DFT results

Tl2HgGeTe4 [No. 121] by r2SCAN+rVV10 → nearest neighbours (Ge–Te) 2.62 Å, nearest neighbours (Hg–Te) 2.87 Å, nearest neighbours (Tl–Te) 3.49 Å